Calculated properties

At the DFT (r2SCAN) level, tetragonal Al2AuAgLa8 (space group I4/mmm) (+4.5% shear strain between [100] and [001]) shows a ⟨dNN⟩ of 3.202 Å, a distance from silver to the closest atom in its first coordination shell of 3.211 Å and a first-shell Ag bond distance (max.) of 3.328 Å. At the DFT (PBEsol) level, rhombohedral Co2MnMg (space group R-3m) (on the lattice of MgMnRh2) (remark: doubtful) shows a ⟨dNN⟩ of 2.587 Å and an average of the 8 shortest interatomic distances from the Co site of 2.615 Å.